1. K$_{2}$NaUTe$_{4}$ in P2/m, no. 10: r²SCAN+rVV10 electron band mass 3.40 m_e
2. V$_{2}$O$_{3}$ in Iba2, no. 45: r²SCAN+U electron band mass 2.50 m_e
3. DyMoO4Br in P-1: r2SCAN electron band mass 1.80 m_e
4. C12H12BIN8Pb in P-1: r²SCAN+rVV10 electron band mass 4.10 m_e
5. La$_{3}$YTeSe$_{3}$At$_{4}$ in Cm, no. 8: r²SCAN+D3(BJ) electron band mass 1.94 m_e
6. GaTa(PO$_{4}$)$_{2}$(SO$_{4}$) in Cc, no. 9: r2SCAN electron band mass 4.50 m_e
7. CaS$_{3}$ in P-42$_{1}$m, no. 113: r²SCAN+D3(BJ) electron band mass 0.59 m_e
8. rhombohedral YOF in R-3m: r2SCAN electron band mass 1.40 m_e
9. VOBr$_{2}$ in Immm, no. 71: r²SCAN+U+rVV10 electron band mass 0.46 m_e
10. TlNbOI$_{4}$ in C2, no. 5: r²SCAN+rVV10 electron band mass 0.73 m_e
11. KScS2 in C2, on the lattice of KAlS2: mBEEF (remark: doubtful) electron band mass 2.22 m_e
12. K$_{2}$NiF$_{2}$Br$_{2}$ in C2/m, no. 12: HISS (remark: doubtful) electron band mass 2.34 m_e